Formula, Space group, Method, Remark, Log moment slope with log volume, Hydrostatic bulk modulus [GPa]
GaMnSe₃, Cmc2₁, r²SCAN+rVV10, -, 0.18, 31.9
AlRuFeTi, F4̄3m, r2SCAN, -, 2.82, 181
NiTb₃Ge₂, Pnma, r2SCAN, 4f moments left out, 0.20, 80.3
Sc2TiIn, Cmcm, r2SCAN, -, 0.39, 73.6
CrMn2Pt9, P4/mmm, r2SCAN, -, 0.52, 232
Zr3Co8In, P3m1, r2SCAN, -, 1.44, 153
Pt₂Rh₃Fe₄, C2/m, r2SCAN, -, 0.39, 216
Ga₂NbHf₂, P4/mbm, r2SCAN, -, 11.0, 136
InNi₉La₂, Cmmm, r2SCAN, -, 2.69, 135
MnMg₁₃, C2/m, r2SCAN, -, 0.37, 39.4
Co₇Y₂, R3̄m, r2SCAN, -, 0.77, 128
MoSnO₄, I4₁md, r2SCAN, -, 0.27, 227
Ti₂Ge, I4/mmm, r2SCAN, -, 2.62, 128
V7O13, P-1, r²SCAN+U, -, 0.37, 207
Ir₅Mn, Amm2, r2SCAN, -, 1.25, 313
FeRhPt, Cmcm, r2SCAN, -, 0.73, 224
GaPtMn₂, P4/mmm, r2SCAN, -, 0.58, 135
Cu₂Y₈S, C2/m, r2SCAN, -, -0.34, 50.2
VNi₂Ge, P2₁/m, r2SCAN, -, 3.88, 150
SrLaB₂O₆, C2/c, r2SCAN, -, 0.40, 66.0
AlRuCoNb, F4̄3m, r2SCAN, -, 1.41, 214
Mn₂CaSi₂, I4/mmm, r2SCAN, -, 0.74, 70.3
SnVLa, P4/nmm, r2SCAN, -, 0.31, 60.1
TiNiRhPd, Pmmm, r2SCAN, -, 1.77, 215
Ga₆VTi₅, Immm, r2SCAN, -, 5.54, 123
Ru₃V₂Sc, P4/mmm, r2SCAN, -, 8.13, 212
InNiCoMg, F4̄3m, r2SCAN, -, 1.00, 107
Ca₁₀Si₆F, I4̄2m, r2SCAN, -, 0.17, 46.2
Co₃Se₈, R3̄, r2SCAN, -, 2.99, 80.8
InZnTi₆, Pm3̄, r2SCAN, -, 4.74, 108
BaYB₂O₆, R3̄, r2SCAN, -, 0.09, 71.0
Pt₁₂FeMn₃, P4/mmm, r2SCAN, -, 0.43, 232